Computed values

Within r²SCAN + spin-orbit coupling, CaRh2O4 (Pnma) (remark: The undoped crystal's own electrons and holes change the coefficient by 10 μV/K or more up to 10¹⁹ per cm³ at 900 K, and the second set's often at heavier doping and lower temperature too. Those values, of which some even have their sign reversed, hang on the gap, and on giving electrons and holes the same relaxation time. r2SCAN usually makes a gap too narrow. HSE06 gives these bands a gap of 2.76 eV; The holes are so heavy that they may hop rather than move in bands, which the calculation assumes) is found to have an undoped Seebeck coefficient at 900 K of -612 μV K⁻¹.
Within r²SCAN+SOC, orthorhombic Nb5 Pb1 (Cmmm) is found to have a DOS within ~0.2 eV of E_F of 0.782 states/eV per atom.
Ti2GeSi3 (C2221) was studied in DFT (r2SCAN), where its second-order elastic constant C44 equals 76.4 GPa, its second-order elastic constant C55 equals 107 GPa and its second-order elastic constant C66 equals 114 GPa.
Within DFT (r2SCAN), orthorhombic Cu5 Mg13 Y5 (001) (Cmcm) (top layer Mg, then Mg and Mg) is found to have a mean surface energy γ of 0.95 J/m^2 and a mean tensile surface stress τ (in-plane average) of 0.2 N/m.
Within DFT (r2SCAN), monoclinic Ag1 Ca3 Cu1 (P2_1/m) is found to have a formation energy from the elements of -0.2 eV per atom.
tetragonal Cd3 Ti4 (I4/mmm) was studied in r²SCAN, from the Fermi surface, where its mean plasma energy ħω_p equals 3.65 eV.
Within DFT (r2SCAN), monoclinic Al4 Hf3 Pd2 (C2/m) is found to have a C_abs/V of a small sphere in water (400–700 nm) of 16 μm²/μm³ and a C_abs/V of a small sphere in water (700–1350 nm) of 6.1 μm²/μm³.
Within r²SCAN+rVV10, ferroelectric orthorhombic ZrO2(100) on top of Sb2Te3(0001) is found to have an ideal work of separation of 0.346 J/m^2, a closest atomic contact across the interface of 3.08 Å and a potential step due to the interface dipole of 0.579 eV.
Within r²SCAN+rVV10, C10H10CuN2O4 (P-1) is found to have an energy above the ground-state hull of 233 meV per atom, an atomization energy per atom of 4.96 eV per atom and a ρ of 1.77 g cm⁻³.
Within r²SCAN+rVV10, P-6m2 MoP(10-10) on Fm-3m PbSe(100) (remark: this method failed a lab check: work of separation) is found to have an ideal work of separation of 0.89 J/m^2.
monolayer GeSe on Co(0001) was studied in r²SCAN+rVV10 (remark: the sheet didn't stay whole), where its unrelaxed W_sep equals 2.661 J/m^2, its interlayer distance equals 2.05 Å, its contact work function equals 5.030 eV and its change in vacuum level upon adsorption of the 2D material equals -0.484 eV.
rhombohedral Be1 K4 P2 (R-3m) was studied in DFT (PBEsol), where its formation energy from the elements equals -0.4 eV per atom.